{"compound": "LaAuOS", "space_group": "Cmme", "method": "WC", "lowest ω_opt(Γ) (< 0 if imaginary) [cm-1]": 29.79}
{"compound": "CuCaAs", "space_group": "P6_3/mmc", "method": "r²SCAN", "√⟨u²⟩ per Cartesian component for Ca at 298 K [Å]": 0.093, "√⟨u²⟩ per Cartesian component for Cu at 298 K [Å]": 0.096, "√⟨u²⟩ per Cartesian component for As at 298 K [Å]": 0.086}